Simulation summary

Task: estimate the PET-OMat-S (machine-learned potential) result for the Mg-Zr-Au-Zn compound MgZrAuZn in #216.
Answer: volume of the unit cell 294.9 Å³, number of atoms in the cell 16 and volume per atom 18.43 Å³

Task: estimate the rev-vdW-DF2 result for ordered W₀.₅Mo₀.₅Te₂ in #12.
Answer: volume of the unit cell (24 atoms) 609.8 Å³

Q: What does PBEsol give for L12 Pd₃Sn in #221?
A: The volume of the unit cell is 62.78 Å³ and the number of atoms in the cell is 4.

Task: estimate the r2SCAN result for palladous sulfate (PdSO₄) in #84.
Answer: volume of the unit cell 164.4 Å³, number of formula units Z 2 and volume per atom 13.70 Å³

Q: What does r2SCAN give for Tl₄CdHgSi₂Te₈ in #111?
A: The volume of the unit cell is 523.5 Å³ and the number of atoms in the cell is 16.

Task: estimate the PBEsol result for h-scandium(III) nitride in #194.
Answer: volume of the unit cell 52.56 Å³ and number of atoms in the cell 4

Q: What does PET-MAD-S 1.6+D3(BJ) (machine-learned potential) give for silver monoiodide-IV?
A: The volume of the unit cell (4 atoms) is 125.8 Å³.

Q: What does PBEsol give for Pb₄SSeTe₂ in #74?
A: The volume of the unit cell is 962.4 Å³ and the number of formula units Z is 4.

Q: What does r2SCAN+rVV10 give for lead uranium oxide (Pb₂UO₅) in #14?
A: The volume of the unit cell (Z = 4) is 527.7 Å³.

Task: estimate the N12 result for 2H-AuAlO₂ in #194.
Answer: volume of the unit cell 87.61 Å³ and number of atoms in the cell 8

Task: estimate the PET-OMat-S (machine-learned potential) result for Sr5CaHg4 in P4/mmm.
Answer: volume of the unit cell 355.6 Å³ and number of formula units Z 1

Task: estimate the PET-OMAD-S (machine-learned potential) result for copper titanium telluride (Cu₄TiTe₄) in #121.
Answer: volume of the unit cell (18 atoms) 417.0 Å³ and volume per atom 23.17 Å³

Q: What does r2SCAN+rVV10 give for rock salt columbium carbide?
A: The volume of the unit cell is 89.60 Å³ and the number of formula units Z is 4.

Q: What does LDA give for Laves phase RbBi₂?
A: The volume of the unit cell (Z = 8) is 847.0 Å³.

Q: What does MACE-MPA-0 (machine-learned potential) give for the Co-Ir-Ga compound Co₃IrGa₁₂ in #38?
A: The volume of the unit cell is 519.9 Å³ and the number of atoms in the cell is 32.

Q: What does OFR2 give for the Ca-Rh-Cu-Ga compound Ca₂RhCuGa in #44?
A: The volume of the unit cell (Z = 2) is 200.7 Å³.